Calculations on Al₆B₁₉O₃₀N₅ (#8) with r2SCAN yield a volume of the unit cell (120 atoms) of 925.2 Å³ and a volume per atom of 7.710 Å³.

Calculations on rock salt BaO (#225) with optPBE-vdW yield a volume of the unit cell of 173.3 Å³ and a number of formula units Z of 4.

With HSE06, we obtain for kesterite-type Li₂CuPS₄ a volume of the unit cell (16 atoms) of 300.9 Å³.

Calculations on potarite (PdHg) with PBEsol yield a volume of the unit cell of 34.14 Å³ and a number of atoms in the cell of 2.

Calculations on LaOs₂ (#194) with r2SCAN yield a volume of the unit cell (12 atoms) of 230.0 Å³.

With rVV10, we obtain for cubic perovskite KNiF₃ a volume of the unit cell (Z = 1) of 65.80 Å³.

With r2SCAN, we obtain for Hf₂ZnAl (#123) a volume of the unit cell (4 atoms) of 72.44 Å³.

Calculations on NaCuCdS₂ (#156) with r2SCAN yield a volume of the unit cell of 100.1 Å³ and a number of formula units Z of 1.

With r²SCAN+SOC, we obtain for Sc₆SbAs₂Se₃ (#12) a volume of the unit cell (24 atoms) of 509.7 Å³.

With SevenNet-0 (machine-learned potential), we obtain for ordered Cd₀.₅Zn₀.₅Te (#115) a volume of the unit cell (4 atoms) of 131.2 Å³.

Calculations on Ga15RuSi16O48 (Cm) with r2SCAN yield a volume of the unit cell of 1832 Å³ and a number of formula units Z of 2.

Calculations on Sr2ZrTiO6 (I4/m) with PBE yield a volume of the unit cell of 263.4 Å³, a number of atoms in the cell of 20 and a volume per atom of 13.17 Å³.

Calculations on antifluorite Cu₂Te with PET-OMat-S (machine-learned potential) yield a volume of the unit cell of 232.5 Å³ and a number of formula units Z of 4.

With r2SCAN, we obtain for MgAl₂GeO₆ (#146) a volume of the unit cell (hexagonal axes) of 269.7 Å³ and a number of formula units Z of 3.

With PBEsol, we obtain for NaSbOSe (#160) a volume of the unit cell (hexagonal axes, 12 atoms) of 228.7 Å³.

With GFN1-xTB (tight binding), we obtain for ordered Ge₀.₁₂₅Si₀.₈₇₅C (#160) a volume of the unit cell (hexagonal axes) of 547.3 Å³, a number of atoms in the cell of 48 and a volume per atom of 11.40 Å³.

Calculations on LiScMn₂O₄ (#47) with PET-OMat-S (machine-learned potential) yield a volume of the unit cell of 88.85 Å³ and a number of atoms in the cell of 8.

Calculations on cotunnite-type CaH2 (Pnma) with r2SCAN yield a volume of the unit cell (Z = 4) of 142.1 Å³.

Calculations on TaTc2Sb (Fm-3m) with r2SCAN yield a volume of the unit cell of 258.2 Å³ and a number of atoms in the cell of 16.

Calculations on ordered Mg₀.₅Cd₀.₅S (#115) with r2SCAN yield a volume of the unit cell of 192.0 Å³ and a number of atoms in the cell of 8.

Calculations on rock salt BaS with optB86b-vdW yield a volume of the unit cell (8 atoms) of 258.0 Å³.

With HSEsol, we obtain for La₂Co₄SiGeN₂ (#38) (remark: doubtful) a volume of the unit cell of 287.8 Å³ and a number of formula units Z of 2.

With r2SCAN, we obtain for beta-Ag₂Se a volume of the unit cell (Z = 4) of 241.3 Å³ and a volume per atom of 20.11 Å³.

Calculations on Rb₄LiSn₈TeBr₃Cl₁₆ (#1) with HSEsol yield a volume of the unit cell of 978.1 Å³ and a number of atoms in the cell of 33.

Calculations on HfSi2O6 (C2/c) with r2SCAN yield a volume of the unit cell of 941.8 Å³ and a number of atoms in the cell of 72.

With r2SCAN, we obtain for Lu4Ni2C5 (Pmm2) a volume of the unit cell (Z = 1) of 144.8 Å³.

Calculations on Fe6CoPtPd2Ni2 (Cm) with PET-OMat-S (machine-learned potential) yield a volume of the unit cell (Z = 2) of 302.3 Å³.

With PBEsol, we obtain for GaAlO₃ (#140) a volume of the unit cell (20 atoms) of 187.7 Å³.

Calculations on post-perovskite Fe₂O₃ with MACE-MPA-0 (machine-learned potential) yield a volume of the unit cell (Z = 4) of 201.7 Å³.

Calculations on Sn₅Ge₁₀C (#156) with r2SCAN yield a volume of the unit cell of 402.8 Å³ and a number of formula units Z of 1.

Calculations on K₂PtI₃Br (#38) with PBEsol yield a volume of the unit cell (14 atoms) of 543.0 Å³.

Calculations on LiFeF₆ (#148) with PBEsol yield a volume of the unit cell (hexagonal axes) of 284.5 Å³ and a number of formula units Z of 3.